compound; theory; remark; result
monolayer YOBr stacked on monolayer PtO2; r2SCAN+rVV10; -; "binding energy 13.3 meV/Å²; spacing 3.04 Å; interface dipole -0.102 eV"
HfS2 on MoTe2; r2SCAN+rVV10; -; "binding energy 15.74 meV/Å²; spacing 3.592 Å; interface dipole 0.157 eV"
monolayer ZrSe2 stacked on monolayer HfS2; r2SCAN+rVV10; -; "binding energy 13.71 meV/Å²; spacing 3.358 Å; interface dipole 0.001 eV"
monolayer PdS2 stacked on monolayer HfSSe; r2SCAN+rVV10; -; "binding energy 14.85 meV/Å²; spacing 3.238 Å; interface dipole -0.066 eV"
MgAl2S4 on SnS2; r2SCAN+rVV10; -; "binding energy 12.2 meV/Å²; spacing 3.49 Å; interface dipole -0.0489 eV"
monolayer MoTeS stacked on monolayer MoTe2; r2SCAN+rVV10; -; "binding energy 17.9 meV/Å²; spacing 3.57 Å; interface dipole 0.211 eV"
monolayer Bi2Te2Se stacked on monolayer HfNBr; r2SCAN+rVV10; -; "binding energy 13.34 meV/Å²; spacing 3.604 Å"
monolayer PbI2 stacked on monolayer GaSe; r2SCAN+rVV10; -; "binding energy 9.81 meV/Å²; spacing 3.67 Å; interface dipole -0.0242 eV"
monolayer GaGeTe stacked on monolayer HfSeS; r2SCAN+rVV10; -; "binding energy 13.35 meV/Å²; spacing 3.529 Å; interface dipole -0.14 eV"
SnS on Cu2WS4; r2SCAN+rVV10; -; "binding energy 15.21 meV/Å²; spacing 3.212 Å; interface dipole -0.111 eV"
PtSeS on PtSTe; r2SCAN+rVV10; -; "binding energy 15.7 meV/Å²; spacing 3.51 Å; interface dipole 0.410 eV"
MgAl2Se4 on HgI2; r2SCAN+rVV10; -; "binding energy 8.87 meV/Å²; spacing 3.714 Å; interface dipole -0.052 eV"
monolayer Mo0.75W0.25S2 stacked on monolayer MoS2; r2SCAN+rVV10; -; "binding energy 17.75 meV/Å²; spacing 3.404 Å; interface dipole 0.003 eV"
monolayer Bi2Te2Se stacked on monolayer SnS; r2SCAN+rVV10; unreliable, as it has next to no gap; "binding energy 17.74 meV/Å²; spacing 3.404 Å; interface dipole 0.067 eV"